Calculated properties

TlC2O2 in C2/m | DFT (r2SCAN) | high-frequency relative permittivity: 3.92 | lowest Γ-point optical vibrational wavenumber: 16 cm^-1 | highest phonon frequency at Γ with the non-analytical term correction: 1790 cm^-1 | in-plane birefringence: 0.249
rhombohedral sodium niobate in R3m, No. 160 | DFT (r2SCAN) | high-frequency relative permittivity: 4.74 | lowest optical phonon frequency: 92 cm^-1 | highest phonon frequency at Γ with the non-analytical term correction: 882 cm^-1 | frequency of Na vibrating in phase with its periodic images: 133 cm^-1
orthorhombic Mg4BeSi10O25 in Ccc2, No. 37 | DFT (r2SCAN) | high-frequency relative permittivity: 2.26 | lowest Γ-point optical vibrational wavenumber: -10 cm^-1 | highest phonon frequency at Γ with the non-analytical term correction: 1276 cm^-1
LiSrP in P-6m2 | hybrid DFT (HSE06) | high-frequency relative permittivity: 6.89 | lowest Γ-point optical vibrational wavenumber: 132 cm^-1 | highest phonon frequency at Γ with the non-analytical term correction: 466 cm^-1
monoclinic Sr3Ga2N4 in C2/c, No. 15 | DFT (r2SCAN) | high-frequency relative permittivity: 5.82 | lowest Γ-point optical vibrational wavenumber: 84 cm^-1 | highest phonon frequency at Γ with the non-analytical term correction: 650 cm^-1 | average frequency ω_avg of the polar lattice vibrations: 181 cm^-1
rhombohedral mercury titanate in R3c, No. 161 | DFT (r2SCAN) | high-frequency relative permittivity: 7.00 | lowest Γ-point optical vibrational wavenumber: 65 cm^-1 | highest phonon frequency at Γ with the non-analytical term correction: 768 cm^-1
orthorhombic cadmium diphosphide | DFT (r2SCAN) | high-frequency relative permittivity: 8.77; vs experiment: CdP2 (tetragonal): electronic permittivity = 8.1 (single crystal, in the basal plane, 300 K, infrared reflectivity oscillator fit)
rhombohedral K2BiCuCl6 in R3, No. 146 | DFT (r2SCAN) | high-frequency relative permittivity: 3.36
Sc(ClO2)3 in R32 | DFT (r2SCAN) | high-frequency relative permittivity: 2.40 | lowest Γ-point optical vibrational wavenumber: -67 cm^-1 | highest phonon frequency at Γ with the non-analytical term correction: 921 cm^-1
CsCu2Br3 in Cmcm | DFT (r2SCAN) | high-frequency relative permittivity: 3.51 | lowest optical phonon frequency: -44 cm^-1 | highest phonon frequency at Γ with the non-analytical term correction: 186 cm^-1
orthorhombic NaAgBr2 in Pmmn, No. 59 | DFT (r2SCAN) | high-frequency relative permittivity: 3.18 | lowest Γ-point optical vibrational wavenumber: 11 cm^-1 | highest phonon frequency at Γ with the non-analytical term correction: 196 cm^-1 | average frequency ω_avg of the polar lattice vibrations: 59 cm^-1
trigonal potassium hexafluorostannate in P-3m1, No. 164 | DFT (r2SCAN) | high-frequency relative permittivity: 2.06 | lowest Γ-point optical vibrational wavenumber: -23 cm^-1 | highest phonon frequency at Γ with the non-analytical term correction: 600 cm^-1
hexagonal NaSnN in P6_3mc, No. 186 | DFT (r2SCAN) | high-frequency relative permittivity: 7.35 | lowest Γ-point optical vibrational wavenumber: 38 cm^-1 | highest phonon frequency at Γ with the non-analytical term correction: 539 cm^-1
monoclinic calcium peroxide in C2/c, No. 15 | hybrid DFT (HSE06) | high-frequency relative permittivity: 2.93 | lowest Γ-point optical vibrational wavenumber: 157 cm^-1 | highest phonon frequency at Γ with the non-analytical term correction: 961 cm^-1
Li2Ti2O5 in Ccc2 | DFT (r2SCAN) | high-frequency relative permittivity: 3.19 | lowest Γ-point optical vibrational wavenumber: 89 cm^-1
PbLaCuS3 in Cmcm | DFT (r2SCAN) | high-frequency relative permittivity: 8.38
cubic lithium barium fluoride in Pm-3m, No. 221 | DFT (r2SCAN) | high-frequency relative permittivity: 2.50 | lowest Γ-point optical vibrational wavenumber: 138 cm^-1 | highest phonon frequency at Γ with the non-analytical term correction: 501 cm^-1
Pb2SnTeSe2 in P-3m1 | DFT (r2SCAN) | high-frequency relative permittivity: 24.63
hexagonal sodium hydrosulfide in P6_3mc, No. 186 | DFT (r2SCAN) | high-frequency relative permittivity: 2.53
rhombohedral CaNiO3 in R-3, No. 148 | DFT (r2SCAN) | high-frequency relative permittivity: 6.87 | lowest Γ-point optical vibrational wavenumber: 195 cm^-1 | highest phonon frequency at Γ with the non-analytical term correction: 682 cm^-1
TiCrRu2As2 in R3m | DFT (r2SCAN) | high-frequency relative permittivity: 31.03 | lowest optical phonon frequency: 108 cm^-1 | highest phonon frequency at Γ with the non-analytical term correction: 330 cm^-1 | largest principal refractive index: 5.76 | ⟨Z*⟩(Ru): -7.50 e
orthorhombic Li2MgF4 in Pbam, No. 55 | DFT (r2SCAN) | high-frequency relative permittivity: 1.93 | lowest optical phonon frequency: 41 cm^-1 | highest phonon frequency at Γ with the non-analytical term correction: 652 cm^-1 | dielectric factor 1/ε∞ − 1/ε0 in the Fröhlich coupling: 0.380
monoclinic AgSb2Se3Cl in P2_1/m, No. 11 | DFT (r2SCAN) | high-frequency relative permittivity: 14.70
cubic LuInF6 in Fm-3m, No. 225 | DFT (r2SCAN) | high-frequency relative permittivity: 1.97 | lowest Γ-point optical vibrational wavenumber: -23 cm^-1 | highest phonon frequency at Γ with the non-analytical term correction: 629 cm^-1
CsTaB2O6 in Amm2 | DFT (r2SCAN) | high-frequency relative permittivity: 3.25 | lowest optical phonon frequency: -33 cm^-1 | highest phonon frequency at Γ with the non-analytical term correction: 1502 cm^-1 | largest principal refractive index: 1.83 | maximum principal value of the tantalum Born effective charge tensor: 9.38 e